First-principles data

K2NaTlO3 (space group P21/c), gap: HSE06, wavelength: 250, thickness: 500 / DFT-r2SCAN / theoretical Kane energy EP of the lowest direct interband transition: 0.94 eV
monoclinic AlPt6Ni5 (space group C2/m) / DFT-r2SCAN / Al-site Vzz: -0.82 ×10²¹ V/m² / EFG asymmetry parameter η at the Al site: 0.01 / magnitude of the Al quadrupole coupling constant: 2.90 MHz / highest pure quadrupole resonance frequency of aluminum: 0.870 MHz
monoclinic Co2La2P2N (space group C2/m) / DFT-r2SCAN / d ln μ/d ln V of the magnetic moment μ: 3.94
tetragonal Pd9V2Ti (space group P4/mmm) / DFT-r2SCAN / magnitude of the V quadrupole coupling constant: 0.286 MHz / highest pure quadrupole resonance frequency of vanadium: 0.061 MHz
CdSe(110) (F-43m)/B2O3(01-11) (P3121) / r2SCAN+rVV10 with HSE06 band edges / barrier height for holes going from the film to the substrate: 3.71 eV / barrier height for electrons going from the substrate to the film: -3.42 eV
orthorhombic Cu2TlRbCl4 (space group I222) / r2SCAN+rVV10 / hole effective mass along b: 1.6 mₑ / a-axis hole effective mass: 1.8 mₑ / c-axis hole mass mh,c: 2.5 mₑ
trigonal RhAgRb2H6 (space group P-3m1), under biaxial strain of -4.5% in the (0001) plane / HSE12s / theoretical Eg: 3.49 eV
Ag2CdSiSe2S2 (space group C2), (110) surface, ending in half a plane of Cd over S, from the bulk band edges / DFT-r2SCAN / surface ionization potential (IP): 5.55 eV
tetragonal Ni14WTi (space group P4/mmm) / DFT-r2SCAN / spin-orbit-corrected cohesive energy E_coh: 4.86 eV per atom
monoclinic Mn5O8 (space group C2/m) / r2SCANh / ΔEf: -2.04 eV per atom
orthorhombic MgSrC4 (space group Cmmm) / PET-MAD-S 1.6 (machine-learned potential) (remark: without LO-TO splitting) / maximum zone-center phonon frequency (no LO-TO splitting): 1962 cm-1
tetragonal NaCsSe (space group P4/nmm) / r2SCAN+rVV10 / Cs-site Vzz: 1.17 ×10²¹ V/m² / EFG asymmetry parameter η at the Cs site: 0.00 / magnitude of the Cs quadrupole coupling constant: 0.097 MHz / highest pure quadrupole resonance frequency of cesium: 0.021 MHz / Na-site Vzz: 0.38 ×10²¹ V/m² / EFG asymmetry parameter η at the Na site: 0.00
monoclinic CrPO4F (space group C2/c), temperature: 600 K / r2SCAN+U / 100 × F_cubic/F_harmonic at classical thermal displacements: 22 / percentage share of four-phonon interactions in the scattering of heat-conducting phonons: 24 / percent of lattice heat conduction due to interband phonon tunneling: 16
tetragonal PuCs2Br2Cl4 (space group I4/mmm) / r2SCAN+rVV10 / electron density-of-states effective mass: 16 mₑ / Nc at 300 K: 1.6e+21 per cm³ / energy separation to the next conduction band of the same spin: 0.00 eV / hole DOS effective mass: 25 mₑ / effective density of states in the valence band at 300 K: 3.2e+21 per cm³ / splitting between the top valence band and the next same-spin band: 0.45 eV
Sr4Se3S (space group P4/mmm), interstitial Se / DFT-HSE06 / (2+/+) level relative to the valence band maximum: 0.13 eV / (2+/+) level's depth below the conduction band minimum: 2.97 eV / (+/0) level relative to the valence band maximum: 0.16 eV / (+/0) level's depth below the conduction band minimum: 2.94 eV
β-Si3N4, complex formed by substitutional magnesium on the silicon site and substitutional boron on the silicon site (Mg_Si–B_Si) / PBE0 / metastable (0/−) level relative to the valence band maximum: 1.46 eV / metastable (−/2−) level relative to the valence band maximum: 1.43 eV
BaSnF4 (space group P4/nmm), self-trapped hole / r2SCAN+rVV10 / polaron binding energy: 1.21 eV / trap level above the valence band edge: 2.74 eV / lattice distortion energy: 1.53 eV / activation energy for hopping: 0.19 eV
trigonal MgCsSbBr6 (space group P312) / DFT-PBEsol / static dielectric constant κ: 8.8
tetragonal ScCa4AsS4 (space group I4/mmm) / DFT-r2SCAN / bulk modulus K: 67 GPa
Ba2Pd2In (space group C2/c) / DFT-r2SCAN / Ba-site Vzz: -10.3 ×10²¹ V/m² / EFG asymmetry parameter η at the Ba site: 0.88 / magnitude of the Ba quadrupole coupling constant: 58.6 MHz / highest pure quadrupole resonance frequency of barium: 32.9 MHz / Pd-site Vzz: 11.0 ×10²¹ V/m² / EFG asymmetry parameter η at the Pd site: 0.44
BaTaF7 (space group Pa-3), O on F's site, site 24d at 0.1 0.13 0.77, in the growth that favours it most / r2SCAN with HSE06 band edges / formation energy for EF in the middle of the band gap: 1.60 eV
AcCuTeO6 (space group P312), +3.6% shear strain between [11-20] and [0001] / DFT-PBEsol / frequency of the lowest Γ-point optical mode (negative values denote imaginary frequencies): 86.91 cm-1
amorphous In0.75Hf0.2Ga0.05O1.6 / DFT-r2SCAN (remark: a learned potential made the glass) / static relative permittivity εr: 16.2
monoclinic Ga2Zn3Ag2 (space group C2/m) / DFT-r2SCAN / average QTAIM atomic volume of Ag: 18.4 Å³ / average QTAIM atomic volume of Zn: 14.3 Å³ / average QTAIM atomic volume of Ga: 16.5 Å³